Computed values

| formula | space group | theory | average electron effective mass [mₑ] |
|---|---|---|---|
| SiGe5N8 | Pm | r2SCAN meta-GGA | 0.29 |